{"formula": "ScAuGe", "sg": "F-43m, no. 216", "xc": "LDA", "cell volume [Å³]": 231.6, "number of atoms in the cell": 12}
{"formula": "FrCs3Br4", "sg": "Cmmm, no. 65", "xc": "r²SCAN", "cell volume (16 atoms) [Å³]": 796.2}
{"formula": "KZnWNbO6", "sg": "F-43m", "xc": "PET-OMat-S (machine-learned potential)", "cell volume [Å³]": 518.5, "number of formula units Z": 4}
{"formula": "ZnW6O12", "sg": "R-3, no. 148", "xc": "r²SCAN", "cell volume (hexagonal axes, Z = 3) [Å³]": 682.9}